{"formula": "MgAu2F12", "sg": "C2/c", "xc": "HSE06", "calculated Eg [eV]": 4.1}